HgTeF6 (R3)
functional: HSE
calculated min. direct gap: 4.44 eV

KTiCuAs2 (I-4m2)
functional: HSE
calculated min. direct gap: 1.53 eV

ReP2H8I6 (Fm-3m)
functional: r2SCAN+rVV10
calculated min. direct gap: 1.45 eV

Rb2PdBr4 (rubidium tetrabromopalladate(II)) (P4/mmm)
functional: HSE
calculated min. direct gap: 2.67 eV

Zr5S9Cl2 (C2/m)
functional: HSE
calculated min. direct gap: 1.46 eV

MoPo3O9 (R-3)
functional: r2SCAN+rVV10
calculated min. direct gap: 2.74 eV

Li2GaBO4 (Pc)
functional: r²SCAN
calculated min. direct gap: 5.60 eV

VReBr6 (P31m)
functional: r2SCAN+U
calculated min. direct gap: 1.16 eV